Formula, Symmetry, Method, Result
SrAs, "P-62m, no. 189", r2SCAN and r2SCAN+rVV10, electronic permittivity 7.36; ionic permittivity 4.06; refractive index 2.71; birefringence 0.714; reflectance below the gap 0.213; electronic polarisability 9.90 Å³ per formula unit
trigonal lanthanum oxide (0001)/rhombohedral Ba3Nb2O8 (0001) stack, -, r2SCAN+rVV10 with HSE06 band edges, valence offset (film less substrate) 0.909 eV; conduction offset (film less substrate) -0.00695 eV
Nb6InSb, Pm-3, r2SCAN, elastic constant (C11) 276 GPa; elastic constant (C44) 31.8 GPa
Pb3MgS4, "Cmmm, no. 65", r2SCAN, onset of strong absorption (10 per μm) 2.174 eV; reflectance at 589 nm 37.09 %; refractive index at 589 nm 4.074; refractive index at 193 nm 1.063; extinction coefficient at 193 nm 1.716